DFT results

compound & space group & theory & remark & result \\
\hline
Ba3In2O5Se & P4/mmm & r²SCAN + spin-orbit coupling & The undoped crystal's own electrons and holes change the coefficient by 10 μV/K or more up to 10¹⁹ per cm³ at 900 K, and the second set's often at heavier doping and lower temperature too. Those values hang on the gap, and on giving electrons and holes the same relaxation time. r2SCAN usually makes a gap too narrow. HSE06 gives these bands a gap of 1.31 eV & Seebeck coefficient S (undoped, DOS scattering, 600 K) -680 uV/K; Seebeck coefficient S (undoped, DOS scattering, 900 K) -462 uV/K \\
BaTe & Pm-3m, cubic & HSE06 + spin-orbit coupling & - & Seebeck coefficient S (undoped, DOS scattering, 900 K) -207 uV/K \\